K₄SrSi₃O₉ (space group Ama2, no. 40); DFT (r2SCAN); largest electrons' part of the Pockels coefficient 0.15 pm/V